Computed values

rhombohedral AgCo (R-3m), FM spin arrangement by HSE06 → spin polarisation of the electronic states near the Fermi level -54.68 %